First-principles data

PBE gives IrRh (space group P4/mmm) a unit cell volume of 28.53 Å³, a number of atoms in the cell of 2 and a volume per atom of 14.26 Å³.

r2SCAN+rVV10 gives NpRb2SbTe4 (space group P2/m) a unit cell volume of 303.5 Å³ and a number of atoms in the cell of 8.

r2SCAN predicts that ZrSc3N4 (space group R-3m) has a cell volume V (hexagonal axes, Z = 3) of 277.0 Å³.

r2SCAN predicts that GeSn2Te3 (space group C2/m) has a unit cell volume (12 atoms) of 364.0 Å³.